Calculated properties

We ran OFR2 on Pt₂CoNiCu₂Al₄ (space group Cm, #8) (remark: doubtful: it includes the strain energy of another functional's geometry) and found that its energy of mixing from PtNiCuAl2 and PtCoCuAl2 in the P3m1 structure is 0.456 meV/atom.